CsAlBiH (space group P3m1) by hybrid DFT (HSE06) -> unit cell volume (4 atoms) 121.7 Å³
MoAlSi (molybdenum aluminum silicide) (space group Fdd2) by DFT (r2SCAN) -> unit cell volume 340.4 Å³, number of formula units Z 8
Cu (copper) (space group Fm-3m) by DFT-PBEsol -> unit cell volume (4 atoms) 45.34 Å³
Hg2Cd2SeTe3 (space group P3m1) by r²SCAN+rVV10 -> unit cell volume (8 atoms) 265.6 Å³
NaCuS (sodium copper sulfide) (space group P63/mmc) by DFT (r2SCAN) -> unit cell volume (6 atoms) 105.6 Å³
GeSi (space group I-4m2) by DFT (r2SCAN) -> unit cell volume 428.0 Å³, number of formula units Z 10
Ti-Ni compound Ti2Ni3 (space group Cmcm) by MEAM (force field) (remark: doubtful: it relaxed to a cell whose proportions differ from the given one's by over 8%) -> unit cell volume 261.2 Å³, number of formula units Z 4
Pd6Ge2P (space group P-6) by DFT (r2SCAN) -> unit cell volume (9 atoms) 133.4 Å³, volume per atom 14.82 Å³
SrHfTeO6 (space group P312) by DFT (r2SCAN) -> unit cell volume (9 atoms) 132.4 Å³
Nb5N4 (niobium nitride) (space group Cm) by DFT (r2SCAN) -> unit cell volume 1546 Å³, number of formula units Z 14, volume per atom 12.27 Å³
Ga4In2AsP3Sb2 (space group C2) by DFT (LDA) -> unit cell volume (Z = 2) 584.9 Å³
AlInPAs (space group Pmm2) by DFT-PBEsol -> unit cell volume 96.08 Å³, number of atoms in the cell 4, volume per atom 24.02 Å³